[r2SCAN+rVV10] tetragonal K₄Ru₂OBr₁₀ (space group No. 139): electron effective mass in the ab plane = 16 m_e, electron effective mass along [001] = 20 m_e
[r2SCAN+rVV10] rhombohedral NaTlIn₂Br₈ (space group No. 155): electron effective mass in the ab plane = 0.51 m_e, electron effective mass along [001] = 1.3 m_e